Simulation summary

## Ag3Al5 (Cm)
r2SCAN meta-GGA results
bare Drude plasma energy: 6.48 eV
unscreened plasma energy (minimum over polarisation directions): 6.41 eV
lowest plasmon energy: 13.66 eV
negative of the ratio of the real to the imaginary part of the permittivity at 633 nm: 1.0
αs (opaque sample): 19 %
T_vis of a 10 nm film: 12 %

## La3Ni4Sb4 (Immm)
r2SCAN meta-GGA results
bare Drude plasma energy: 2.28 eV
unscreened plasma energy (minimum over polarisation directions): 1.34 eV
lowest plasmon energy: 13.69 eV
αs (opaque sample): 52 %
T_vis of a 10 nm film: 35 %
energy width ΔE of the hyperbolic window: 0.00 eV

## NdMgPt (P-62m)
r2SCAN meta-GGA results
bare Drude plasma energy: 3.45 eV
unscreened plasma energy (minimum over polarisation directions): 2.94 eV
lowest plasmon energy: 12.28 eV
negative of the ratio of the real to the imaginary part of the permittivity at 633 nm: 0.19
αs (opaque sample): 39 %
T_vis of a 10 nm film: 27 %

## PrRhC2 (Amm2)
r2SCAN meta-GGA results
bare Drude plasma energy: 2.34 eV
unscreened plasma energy (minimum over polarisation directions): 2.13 eV
lowest plasmon energy: 13.65 eV
αs (opaque sample): 58 %
T_vis of a 10 nm film: 32 %
energy width ΔE of the hyperbolic window: 0.00 eV

## Sr6Ge2ON (Fm-3m)
r2SCAN+rVV10 results
bare Drude plasma energy: 2.31 eV
lowest plasmon energy: 5.69 eV
αs (opaque sample): 72 %
T_vis of a 10 nm film: 60 %
average imaginary part of the interband relative permittivity (800–2500 nm): 3.4

## La2PdZn2 (C2/m)
r2SCAN meta-GGA results
bare Drude plasma energy: 2.64 eV
unscreened plasma energy (minimum over polarisation directions): 2.47 eV
lowest plasmon energy: 11.79 eV
negative of the ratio of the real to the imaginary part of the permittivity at 633 nm: 0.51
αs (opaque sample): 37 %
T_vis of a 10 nm film: 30 %

## Pd5InBi2 (I4/mmm)
r2SCAN meta-GGA results
bare Drude plasma energy: 4.91 eV
unscreened plasma energy (minimum over polarisation directions): 4.82 eV
lowest plasmon energy: 11.00 eV
negative of the ratio of the real to the imaginary part of the permittivity at 633 nm: 0.31
αs (opaque sample): 35 %
T_vis of a 10 nm film: 21 %

## Mg4Rh3Cu (I4/mmm)
r2SCAN meta-GGA results
bare Drude plasma energy: 5.33 eV
unscreened plasma energy (minimum over polarisation directions): 4.91 eV
lowest plasmon energy: 15.03 eV
negative of the ratio of the real to the imaginary part of the permittivity at 633 nm: 0.59
αs (opaque sample): 35 %
T_vis of a 10 nm film: 30 %